r²SCAN run on ZrRuAl (Pnma, No. 62) finished: interband ε2 (0.5 eV) = 63, interband ε2 (0.75 eV) = 59, interband ε2 (1 eV) = 41, interband ε2 (1.25 eV) = 36, interband ε2 (1.5 eV) = 31, interband ε2 (2 eV) = 23
r2SCAN+rVV10 run on F-43m CdTe(110) on Cmcm YBO3(100) finished: work of separation = 0.890 J/m², shortest distance across = 2.26 Å, interface dipole = 1.30 eV
r²SCAN run on Mo2Si (I4/mcm, No. 140) finished: mean energy of a set of vacancies = 2.10 eV
r2SCAN+rVV10 shifted to the HSE06 gap run on Rb2CuVSe4 (Fddd, No. 70) finished: refractive index at 589 nm (along a) = 3.15, refractive index at 589 nm (along b) = 2.84, refractive index at 589 nm (along c) = 2.65